Within SevenNet-l3i5+D3(BJ) (machine-learned potential), Janus SnSSe (+3% biaxial strain in the (0001) plane, other dimensions held) is found to have a lowest optical-branch frequency at the BZ center (negative for an imaginary mode) of 113.6 1/cm.
cubic Mg3NF3 in Pm-3m, #221 (-1.2% biaxial strain in the (111) plane) was studied in DFT-PBE, where its lowest optical-branch frequency at the BZ center (negative for an imaginary mode) equals 177.2 1/cm.